| Crystal | Space group | System | Theory | Result |
|---|---|---|---|---|
| FePt9Zn2 | P4/mmm | - | r²SCAN | largest sphere-integrated spin magnetic moment 3.54 μ_B |
| Cu2Al2Se3S | C2 | T = 600 K | r²SCAN | lattice thermal conductivity 2.6 W/(m·K); lattice thermal conductivity κ_l in the absence of isotopic disorder 2.6 W/(m·K); phonon thermal conductivity κ_ph in grains of size 100 nm 1.5 W/(m·K); lattice component of thermal diffusivity 1.3 mm²/s; isochoric heat capacity Cv 1.95 MJ/(m³ K); heat-capacity-weighted relative anharmonic linewidth (% of phonon frequency) 5.9 |